First-principles data

| compound | symmetry | method | unit cell volume [Å³] | number of formula units Z | volume per atom [Å³] |
|---|---|---|---|---|---|
| CoAu3AgCd3 | P4mm | GGA-PBE | 145.4 | 1 | 18.17 |